First-principles data

We ran r²SCAN on CaIrIn5 (P4/mmm) and found that its plasma frequency is 4.72 eV, its rms Fermi velocity is 7.79 ×10⁵ m/s, its resistivity times mean free path is 18.3 ×10⁻¹⁶ Ω m², its lowest plasma frequency is 4.37 eV, its highest plasma frequency is 4.88 eV and its resistivity times mean free path along best axis is 16.9 ×10⁻¹⁶ Ω m². We ran dielectric-dependent PBE0 on a-Zn0.7Ti0.3O1.3/4H-SiC (remark: a learned potential made the glass) and found that its calculated insulator gap is 4.428 eV. When the hexagonal InN(0001)A/monoclinic V2O5(001) interface is calculated with r2SCAN+rVV10, the work of separation is 1.49 J/m² and the shortest distance across is 1.39 Å. When Sn8Nb7O24(PO4) (Cm, No. 8) is calculated with r2SCANh, the calculated least direct gap is 2.59 eV, the calculated band gap with spin-orbit coupling is 2.55 eV, the density is 5.57 g/cm³ and the energy above competing phases is 124 meV/atom. We ran r2SCAN+U on Ba2Bi2CuMgF14 (C2/c) and found that its energy above hull is 64 meV/atom, its density is 5.75 g/cm³ and its formation energy with spin-orbit coupling is -3.075 eV/atom. We ran r²SCAN on Ca2AuGa3Al4 (P-4m2, No. 115) and found that its wavelength (dip in reflectance) is 720 nm and its reflectance (dip in reflectance) is 51 %. We ran MACE-MPA-0 (machine-learned potential) on In2GaAl2P5 (I-4m2) (+0.75% shear strain between [110] and [001]) and found that its energy relative to the unstrained cell is 0.203 meV/atom and its shear stress is 0.377 GPa. When a (110)-oriented In2SeS2 surface (I41md, No. 109) (top layer In, then half a layer of S and Se) is calculated with r2SCAN+rVV10, the surface energy is 0.57 J/m2. We ran r2SCAN+rVV10 on In7AsP6 (Cmc21, No. 36) and found that its energy above competing phases is 7 meV/atom. We ran r²SCAN on V2Re (I4/mmm) and found that its absorption of a small sphere in water (400 to 700 nm) is 9.3 μm²/μm³ and its absorption of a small sphere in water (700 to 1350 nm) is 4.0 μm²/μm³. When Sr2Ir3PtGa4 (P-4m2, No. 115) is calculated with r2SCAN+SOC, the density of states within about 0.4 eV of the Fermi level is 0.367 states/eV per atom. We ran r2SCAN+rVV10 on the hexagonal Ti2AlC(0001)/hexagonal BN(0001) interface (remark: this method failed a lab check: work of separation) and found that its work of separation is 1.15 J/m². We ran r²SCAN on a (0001)-oriented ZnMn4O8 surface (R-3m, No. 166) (top layer half a layer of Zn, then 4 O) and found that its outer atoms move out from slab middle (Zn) is -0.02 Å. When SiO2 (P212121) is calculated with r2SCAN+SOC, the valence spin splitting is 0.00 meV and the conduction spin splitting is 0.00 meV. We ran r2SCAN+rVV10 on GaSCl (Pmn21, No. 31) (at a temperature of 600 K) and found that its lattice thermal conductivity (a) is 2.8 W/(m K). We ran r²SCAN on Hf4IrCu3 (Pmmm, No. 47) and found that its plasma frequency is 3.39 eV, its rms Fermi velocity is 2.89 ×10⁵ m/s, its resistivity times mean free path is 13.8 ×10⁻¹⁶ Ω m², its lowest plasma frequency is 2.12 eV, its highest plasma frequency is 4.34 eV and its resistivity times mean free path along best axis is 8.59 ×10⁻¹⁶ Ω m². When TlSbSi2Se6 (C2/c, No. 15) is calculated with HSE, the calculated band gap is 2.08 eV. We ran r²SCAN on Cr3Ga (Pm-3n, No. 223) and found that its mean on site force constant (Cr) is 116 N/m and its mean on site force constant (Ga) is 136 N/m. When SrAg4Sb2 (R-3m, No. 166) (+1% axial strain in the [11-20] direction) is calculated with GGA-PBEsol, the lowest optical phonon at the zone centre (negative if imaginary) is 41.62 cm⁻¹. When Sr2YCu2NiO7 (Ima2, No. 46) is calculated with r2SCAN+U, the energy above hull is 60 meV/atom and the density is 5.61 g/cm³. When C10H20O2 (P21, No. 4) is calculated with r2SCAN+rVV10, the bulk over shear modulus is 2.04, the longitudinal sound speed is 4.04 km/s, the transverse sound speed is 2.20 km/s, the mean sound speed is 2.45 km/s, the Debye temperature is 371 K and the minimum lattice thermal conductivity is 1.2 W/(m K). When Tl2Ag2TiS4 (P42/mcm, No. 132) is calculated with HSE06 with spin-orbit coupling, the calculated band gap is 1.91 eV. We ran r²SCAN on SrCuPb (I41md, No. 109) and found that its density of states within about 0.2 eV of the Fermi level is 0.459 states/eV per atom. When ZrPd3Zn2 (P-3m1, No. 164) is calculated with r²SCAN, the calculated band gap is 0.00 eV. When a sheet of ScInSb6Se8Te4 is calculated with PET-MAD-S 1.6 (machine-learned potential), the energy of mixing from ScSb3Se4Te2 and InSb3Se4Te2 as such sheets is 2.380 meV/atom. When CaRhIn4 (Pmma, No. 51) is calculated with r²SCAN, the phonon energy below which half of the resistivity at 77 K lies is 10 meV. When holes in RhAsO4 (I41md, No. 109) is calculated with HSE06+SOC, the Seebeck coefficient at 300 K (doping 1e+18 per cm³) is 694 μV/K, the Seebeck coefficient at 300 K (doping 1e+19 per cm³) is 496 μV/K, the Seebeck coefficient at 300 K (doping 1e+20 per cm³) is 303 μV/K and the Seebeck coefficient at 300 K (doping 1e+21 per cm³) is 141 μV/K. When Rb6BaBr8 (Fm-3m, No. 225) is calculated with r2SCAN+SOC, the valence spin splitting is 0.00 meV, the valence spin splitting coefficient α is 0.00 eV Å, the conduction spin splitting is 0.00 meV and the conduction spin splitting coefficient α is 0.00 eV Å. We ran r2SCAN+rVV10 with HSE06 band edges on a film of cubic Ni3Ge(110) on tetragonal PbBrF(001) (remark: this method failed a lab check: a barrier's change between two metals on one substrate) and found that its hole barrier is 2.75 eV. We ran HSE on diffusion of interstitial bromine in In2O3 (Ia-3, No. 206) (bixbyite, q = -1) (remark: In r2SCAN a form with the displaced host atom further from the guest, or the host further rearranged, lies up to 0.3 eV below the lowest compact form) and found that its migration barrier (in all three dimensions) is 1.89 eV. When Sc3RhCu2Al3 (P-62m, No. 189) is calculated with WC, the calculated band gap is 0.00 eV. We ran r2SCAN+rVV10 on C7H12N4O5 (P21, No. 4) and found that its electron mass (along a) is 27 m_e and its electron mass (along b) is 28 m_e.